Q: What does r2SCAN+rVV10 give for Pt2NdB2C in I4/mmm?
A: The unit-cell volume is 157.4 Å³ and the number of atoms in the cell is 12.

Q: What does PET-OMat-S (machine-learned potential) give for Pt4CoMn3 in C2/m (remark: not the ground state)?
A: The cell volume V (16 atoms) is 231.3 Å³.

Task: estimate the HSE06 result for NbTiLuO6 in P3.
Answer: unit cell volume (Z = 1) 109.0 Å³

Q: What does PET-OMat-S (machine-learned potential) give for Cr10W in C2/m?
A: The unit cell volume (22 atoms) is 265.1 Å³.

Q: What does PBEsol give for AlNb2C MAX phase?
A: The unit-cell volume is 114.6 Å³ and the number of atoms in the cell is 8.

Task: estimate the HISS result for Lu4Sc2IrO12 in P1.
Answer: unit cell volume 232.2 Å³ and number of formula units Z 1

Q: What does vdW-DF-cx give for C15 Mo2Hf?
A: The unit cell volume is 421.7 Å³, the number of atoms in the cell is 24 and the volume per atom is 17.57 Å³.

Q: What does r2SCAN give for AlIn5As2P4 in P1?
A: The cell volume (Z = 1) is 307.4 Å³.